Sr7CaRh2O12 [No. 155]; DFT (r2SCAN); shear modulus 58.6 GPa; Young's modulus 149 GPa; Poisson ratio 0.27; density 5.49 g/cm³; hydrostatic bulk modulus 108 GPa; universal anisotropy index 0.20
LaNi2RhGa4 [R-3m]; DFT (r2SCAN); shear modulus 52.9 GPa; Young's modulus 137 GPa; Poisson ratio 0.30; density 7.97 g/cm³; hydrostatic bulk modulus 110 GPa; universal anisotropy index 1.5
Sc4Ir3Zn [R-3m]; DFT (r2SCAN); shear modulus 62.3 GPa; Young's modulus 164 GPa; Poisson ratio 0.32; density 10.1 g/cm³; hydrostatic bulk modulus 150 GPa; universal anisotropy index 0.37
MgZrO3 [No. 161]; DFT (r2SCAN); shear modulus 89 GPa; Young's modulus 226 GPa